formula & system & functional & remark & lattice thermal conductivity along the c axis at 300 K [W/(m K)] \\
\hline
CdI2-type hafnium disulfide & +1.5% shear strain between [1-100] and [11-20] & rVV10 & doubtful & 3.156 \\